| Compound | Space group | Theory | Result |
|---|---|---|---|
| Mo1 S2 Te6 W3 | Pm | rev-vdW-DF2 | volume of the conventional unit cell 291.5 Å³; number of formula units Z 1 |
| Ag3 Bi6 Ni2 Pt1 | R-3 | r2SCAN | cell volume (hexagonal axes, 36 atoms) 837.2 Å³ |